First-principles data

r2SCAN+rVV10 predicts that Y2CuScTe5 (Cmc21) has a DOS-weighted average of E − E_VBM over occupied Te 5s states of -11.53 eV, a Te 5p electron count per atom (filled states) of 4.6 and a DOS-weighted average of E − E_VBM over occupied Te 5p states of -3.15 eV. PET-OMAD-S (machine-learned potential) gives InSnCu2 (#164) (4 + 4 superlattice) a ΔHf of -0.01 eV atom⁻¹. r2SCAN+rVV10 predicts that Y2SnI2 (R-3m) has an Y 4d electron count per atom (filled states) of 1.9, a DOS-weighted average of E − E_VBM over occupied Y 4d states of -2.56 eV, a Sn 5s electron count per atom (filled states) of 1.4, a DOS-weighted average of E − E_VBM over occupied Sn 5s states of -7.05 eV, a Sn 5p electron count per atom (filled states) of 3.3 and a DOS-weighted average of E − E_VBM over occupied Sn 5p states of -1.40 eV. HSE06 with spin–orbit coupling predicts that positive charge carriers (holes) in alpha-boric oxide (#152) (remark: The holes are so heavy that they may hop rather than move in bands, which the calculation assumes) has a 300 K Seebeck coefficient when doped to 1e+18 carriers per cubic centimeter of 836 uV/K, a 300 K Seebeck coefficient when doped to 1e+19 carriers per cubic centimeter of 638 uV/K, a 300 K Seebeck coefficient when doped to 1e+20 carriers per cubic centimeter of 440 uV/K and a 300 K Seebeck coefficient when doped to 1e+21 carriers per cubic centimeter of 245 uV/K. DFT (r2SCAN) gives La6CoIrPt2 (#146) an absorption cross section per unit volume of a small sphere in water from 400 to 700 nm of 20 μm²/μm³ and an absorption cross section per unit volume of a small sphere in water from 700 to 1350 nm of 5.9 μm²/μm³. DFT (r2SCAN) predicts that Pa2H2SeS (#164) has an EF-referenced center of mass of the occupied Se 4p partial DOS of -4.40 eV, a S 3p electron count per atom (filled states) of 4.2 and an EF-referenced center of mass of the occupied S 3p partial DOS of -5.15 eV. PBEsol+DMFT predicts that inverse Heusler Mn2RuSn (F-43m) (-1.5% biaxial strain in the (111) plane) has a largest screened d-shell local moment in the paramagnetic phase of 3.601 Bohr magnetons and a highest instantaneous on-site magnetic moment of the d electrons of 3.754 Bohr magnetons. DFT (r2SCAN) gives Er2CdGe2 (P4/mbm) an average interband dielectric loss factor ε″ over the 800–2500 nm band of 20. DFT (r2SCAN) predicts that La2Y6Sc (#187) has a Drude plasma energy ħΩ_p of 2.05 eV, a Fermi-surface rms average of vF of 2.59 ×10⁵ m/s, a bulk resistivity × electron mean free path of 32.6 ×10⁻¹⁶ Ω m², a minimum unscreened plasma frequency of 0.75 eV, a maximum plasma frequency of 2.45 eV and a resistivity scaling figure of merit ρλ for the best axis of 23.2 ×10⁻¹⁶ Ω m². r2SCAN+rVV10 gives SbPoBr (#156) a hull distance of 0.0 meV/atom, a cohesive energy Ec of 2.60 eV atom⁻¹, a ρ of 6.74 g/cm3 and a formation enthalpy with spin-orbit coupling of -0.315 eV atom⁻¹. DFT (r2SCAN) gives the SrNiAl4(041) surface (#63) (no spin) a surface energy γ of 0.99 J/m². DFT (r2SCAN) predicts that holmium dodecaboride (HoB12) (#225) has an electronic density of states at the Fermi level N(EF) of 0.073 per eV per atom. PBEsol+D3(BJ) predicts that HgCdSSe (R3m) (remark: doubtful: it includes the strain energy of another functional's geometry) has a ΔHf of -0.39 eV atom⁻¹. r2SCAN+rVV10 predicts that Li2YCl5 (Cmcm) has a nearest-neighbour Li–Cl distance of 2.39 Å and a nearest-neighbour Y–Cl distance of 2.57 Å. hybrid DFT (HSE06) predicts that the Fe4O5(001) surface (#63) (top layer O, then Fe and O, from the bulk band edges) has a surface electron affinity (EA) of 4.24 eV. DFT (r2SCAN) gives K2BaSb2O7 (I4/mmm) a Sb 5p electron count per atom (filled states) of 1.1, a DOS-weighted average of E − E_VBM over occupied Sb 5p states of -4.76 eV, an O 2p electron count per atom (filled states) of 5.2 and a DOS-weighted average of E − E_VBM over occupied O 2p states of -1.94 eV. DFT-PBEsol predicts that PbCd2SeS2 (#8) has an electron effective mass of 0.48 m₀. hybrid DFT (HSE06) gives AgSe2 (#58) a calculated band-gap energy of 0.00 eV. hybrid DFT (HSE06) gives Pr2GeBrCl (P3m1) (remark: 4f levels left out) a calculated 1L band gap of 0.54 eV. r2SCAN+rVV10 predicts that Cd2NpI8 (#12) has a calculated direct band gap of 0.77 eV and a calculated band gap including spin-orbit coupling of 0.64 eV. r2SCAN+rVV10 with HSE06 band edges predicts that BiOCl on PtTeSe (remark: this method failed a lab check: barrier for holes) has a barrier height for holes going from PtTeSe to BiOCl of 2.50 eV. r2SCAN with spin–orbit coupling predicts that electrons in the conduction band of alpha-barium pentafluoroaluminate has a 300 K Seebeck coefficient when doped to 1e+18 carriers per cubic centimeter of -404 uV/K, a 300 K Seebeck coefficient when doped to 1e+19 carriers per cubic centimeter of -213 uV/K and a 300 K Seebeck coefficient when doped to 1e+20 carriers per cubic centimeter of -69 uV/K. hybrid DFT (HSE06) predicts that ScTi3Bi2P2 (#164) (P3m1 order with 2% unlike pairs) has a calculated band-gap energy of 0.00 eV. HSE06 with spin–orbit coupling gives positive charge carriers (holes) in BiPtSbO6 (#163) a 900 K Seebeck coefficient when doped to 1e+18 carriers per cubic centimeter of 754 uV/K, a 900 K Seebeck coefficient when doped to 1e+19 carriers per cubic centimeter of 556 uV/K, a 900 K Seebeck coefficient when doped to 1e+20 carriers per cubic centimeter of 357 uV/K and a 900 K Seebeck coefficient when doped to 1e+21 carriers per cubic centimeter of 157 uV/K. r2SCAN+rVV10 predicts that K2Mg3Br8 (#12) has an electron effective mass of 0.36 m₀. r2SCAN+rVV10 predicts that C8H6F8N4O8 (#14) has an effective mass of holes in the a direction of 2.7 m₀. DFT (r2SCAN) gives SrCa2SbN (#123) a Sr RMS displacement per axis at 0 K of 0.042 Å, a Ca RMS displacement per axis at 0 K of 0.055 Å, a Sb RMS displacement per axis at 0 K of 0.041 Å and a N RMS displacement per axis at 0 K of 0.060 Å. r2SCAN+U+rVV10 shifted to the HSE06 gap gives CsTiI2Cl (#63) a calculated absorption threshold measured from the band-gap energy of 0.93 eV, a direct absorption edge (α = 10 μm⁻¹) of 4.15 eV, a direct absorption coefficient at 589 nm of 0.00 per μm and a theoretical maximum power conversion efficiency of a 0.5 μm thick solar cell from direct absorption of 1.8 %. r2SCAN+rVV10 gives Sc2HI3 (#12) an average volume per atom of 28.6 Å³ per atom. r2SCAN+U gives CaMg6VO8 (#123) (at 600 K) an intragranular κ_lat along the a axis (grain size 100 nm) of 6.1 W/(m K), an intragranular κ_lat along the b axis (grain size 100 nm) of 6.1 W/(m K) and a grain-interior phonon thermal conductivity parallel to c at 100 nm grain size of 5.2 W/(m K). hybrid DFT (HSE06) predicts that C9H16O4 (#15) has a calculated band-gap energy of 6.97 eV. DFT (r2SCAN) predicts that Rb8Zn11GeS16 (#5) has a shear modulus G of 15 GPa and a modulus of elasticity of 39 GPa.